Simulation summary

We ran r2SCAN+rVV10 on C₆H₁₄Cl₂N₈Sn (space group P2₁/c) and found that its formation energy from the elements is -0.12 eV per atom.